At the DFT (r2SCAN) level, a (101) slab of tetragonal SnFeCu₂S₄ (I-42m, tetragonal) (outermost layer half a layer of Sn, subsurface S) shows a Δz of surface Sn (positive away from the slab center) of -0.60 angstrom.
According to DFT (r2SCAN), orthorhombic CdLi₂SiO₄ (Pnma, orthorhombic) has a b-axis electron effective mass of 0.38 mₑ, a me*[001] of 0.47 mₑ and an effective electron mass in the a direction of 0.51 mₑ.
According to DFT-PBEsol, orthorhombic ZnHg₂O₃ (Cmc2₁, orthorhombic) has a volume per atom of 15 Å3/atom.
According to DFT-PBEsol, LuRu2Ga2B (P4/mmm) has a lowest Γ-point phonon frequency excluding acoustic modes (imaginary reported as negative) of 34.47 cm-1, a phonon-limited basal-plane resistivity at 300 K of 30.34 μΩ-cm, a phonon-limited electrical resistivity ρc at 300 K of 31.50 μΩ-cm, an electron-phonon coupling constant λ of 0.321 and an electronic mean free path at T = 300 K of 7.730 nm.
According to DFT (r2SCAN), B27 HfB has an average Bader charge of Hf of 1.37 e and an average Bader charge of B of -1.37 e.
According to PET-OMat-S (machine-learned potential), Pt5CuAl4 (P4/mmm) has a formation energy of -0.8 eV atom⁻¹.
At the r2SCAN + SOC level, trigonal VSnZnF₆ (P-31c, trigonal) shows a MCA energy of 0.010 meV per magnetic atom and a spin-only magnetisation of 0.27 T.
At the DFT (r2SCAN) level, hexagonal AuNb₂C (P6₃/mmc, hexagonal) (remark: metallic, and in good metals electrons carry most of the heat) shows an electronic contribution to the thermal conductivity at 300 K (Wiedemann–Franz law) of 36 W/mK, a bulk-to-shear modulus ratio of 2.58, a speed of sound (longitudinal) of 5.31 km s⁻¹, a transverse sound velocity of 2.68 km s⁻¹, a mean acoustic wave velocity of 3.01 km s⁻¹, a Debye temperature of 364 K and a theoretical minimum κL of 0.98 W/mK.
At the HSE06 + SOC level, GaAs₀.₁₈₇₅P₀.₅Sb₀.₃₁₂₅/In₀.₅Al₀.₅As₀.₇₅P₀.₂₅, (001) orientation, at the in-plane lattice constant of GaAs₀.₈₁₂₅Sb₀.₁₈₇₅ shows a conduction band offset ΔEc (positive if lower in GaAs₀.₁₈₇₅P₀.₅Sb₀.₃₁₂₅) of -0.0952 eV, a valence band offset ΔEv (positive if lower in In₀.₅Al₀.₅As₀.₇₅P₀.₂₅) of 0.461 eV, a computed Eg(GaAs₀.₁₈₇₅P₀.₅Sb₀.₃₁₂₅) of 1.36 eV and a computed Eg(In₀.₅Al₀.₅As₀.₇₅P₀.₂₅) of 1.73 eV.
At the optB88-vdW level, KMnTe2 (I-4m2) shows a DOS near EF (about ±0.2 eV) of 0.413 states/eV per atom, an average Fermi velocity of 3.887 10⁵ m/s, a degree of spin polarisation around EF of 99.98 % and a largest local spin magnetic moment μ_spin of 3.769 μB.
At the r2SCAN+rVV10 level, tetragonal HgLi₂SiTe₄ (I-4, tetragonal) shows a shear modulus μ of 11 GPa and a Young's modulus E of 30 GPa.
According to DFT (r2SCAN), orthorhombic Zn₆Mg₅Sr₃ (Immm, orthorhombic) has a plasma frequency ωp of 3.97 eV, a root mean square (RMS) electron velocity on the Fermi surface of 5.81 ×10⁵ m/s, a resistivity–mean free path product (ρλ) of 19.6 ×10⁻¹⁶ Ω m², a smallest principal plasma frequency of 3.38 eV, a max. plasma freq. of 4.66 eV and a resistivity × MFP along the best axis of 15.7 ×10⁻¹⁶ Ω m².
According to r2SCAN+rVV10 shifted to the HSE06 gap, cubic ReFr₂I₆ (Fm-3m, cubic) has an α_dir(589 nm) of 0.00 per μm and an ideal PCE at 0.5 μm absorber thickness (direct transitions only) of 13.7 %.
According to hybrid DFT (HSE06), RbYMnTe3 (Cmcm) has a computed minimum direct band gap of 2.32 eV and a bandgap calculated with spin–orbit coupling (SOC) of 2.02 eV.
At the r2SCAN+U level, trigonal ZrNiTeO₆ (P-31c, trigonal) shows a 298 K rms displacement ⟨u_c²⟩^(1/2) of nickel atoms of 0.081 angstrom, an rms displacement of Ni perpendicular to c at 298 K of 0.082 angstrom, a 298 K rms displacement ⟨u_c²⟩^(1/2) of zirconium atoms of 0.124 angstrom, an rms displacement of Zr perpendicular to c at 298 K of 0.064 angstrom, a 298 K rms displacement ⟨u_c²⟩^(1/2) of tellurium atoms of 0.066 angstrom and an rms displacement of Te perpendicular to c at 298 K of 0.058 angstrom.
According to DD-RSH-CAM, the Cl_O defect in tetragonal Sr₃GeO₅ (P4/ncc, tetragonal) (on the 4c site with fractional coordinates (0.25, 0.25, 0.21)) has a (+1/-1) level relative to the valence band maximum of 5.57 eV and a (+1/-1) level's depth below the conduction band minimum of 0.74 eV.
According to hybrid DFT (HSE06), BaIrOsO6 (Imma) has a largest absolute integrated magnetization in any Os atomic sphere of 0.80 μB and a largest absolute integrated magnetization in any Ir atomic sphere of 0.46 μB.
At the DFT (r2SCAN) level, orthorhombic RuMg₂H₄ (Cmcm, orthorhombic) shows an incompressibility of 71 GPa.
At the r2SCAN+U level, rhombohedral CaFeSnP₃O₁₂ (R3c, rhombohedral) (at a temperature of 300 K) shows a frequency at 50% cumulative lattice thermal conductivity for 100 nm grains of 75 cm-1.
According to hybrid DFT (HSE06), monoclinic AuAg₄Sb (Pm, monoclinic) has a bandgap calculated with spin–orbit coupling (SOC) of 0.00 eV.
According to r2SCAN+rVV10, trigonal Np₂HgI₆ (P-31m, trigonal) has an atomisation energy per atom of 3.28 eV atom⁻¹, a volumetric mass density of 5.59 g/cc and a ΔHf (incl. SOC) of -1.063 eV atom⁻¹.
At the DFT (r2SCAN) level, trigonal Sn₂RhNi (P-3m1, trigonal) shows an optical reflectivity R at 450 nm of 50 %, an optical reflectivity R at 550 nm of 53 %, an optical reflectivity R at 633 nm of 59 % and an optical reflectivity R at 650 nm of 60 %.
According to r2SCAN+rVV10, monoclinic PtHg₂K₂Cl₈ (C2/m, monoclinic) has an E_hull of 12 meV atom⁻¹, an atomisation energy per atom of 2.80 eV atom⁻¹, a volumetric mass density of 4.73 g/cc and a ΔHf (incl. SOC) of -1.264 eV atom⁻¹.
At the DFT (r2SCAN) level, monoclinic RuBiO₄ (P2₁/c, monoclinic) shows a volumetric mass density of 8.21 g/cc, a formation energy with respect to competing phases of -19 meV atom⁻¹ and an atomisation energy per atom of 4.52 eV atom⁻¹.
At the r2SCAN+SOC level, trigonal PtTaS₃Se (P3m1, trigonal) (remark: doubtful: it includes the strain energy of another functional's geometry) shows a formation energy of -0.8 eV atom⁻¹.
At the RPBE level, the (010) surface of Pd5Se4 (P21/c) (slab: large) shows an adsorption energy of atomic carbon at the GGA-RPBE level of 3.04 eV, an adsorption energy of atomic oxygen at the GGA-RPBE level of 1.80 eV and a carbon adsorption energy minus oxygen adsorption energy calculated with the RPBE functional of 1.241 eV.
At the DFT (r2SCAN) level, tetragonal InAuMg₄ (I422, tetragonal) shows a computed bandgap of 0.0 eV.
According to HSE03, hexagonal Bi₂NiMn₆ (P-62m, hexagonal) (biaxially strained by -1% in the (10-10) plane) has a DOS near EF (about ±0.2 eV) of 0.197 states/eV per atom, a largest local spin magnetic moment μ_spin of 4.478 μB, a strain energy of 0.858 meV atom⁻¹ and an average in-plane normal stress (+ tensile, − compressive) of -0.701 GPa.
According to DFT (LDA), tetragonal Ge₃Si₂C (I-4m2, tetragonal) (at p = 2.5 GPa) has a computed bandgap of 0.0 eV.
At the DFT (r2SCAN) level, orthorhombic In₆Ag₆La (Immm, orthorhombic) shows an In 5s orbital occupancy per atom of 1.2, a centre of gravity of the occupied In 5s states with respect to the Fermi energy of -5.61 eV, an In 5p orbital occupancy per atom of 2.2 and a centre of gravity of the occupied In 5p states with respect to the Fermi energy of -3.13 eV.
According to r2SCAN+rVV10, orthorhombic AuPrBaS₃ (Cmcm, orthorhombic) has a volume per atom of 25 Å3/atom.
At the DFT (r2SCAN) level, La3FeC4 (C2/m) shows a Fermi-level density of states of 0.31 per eV per atom.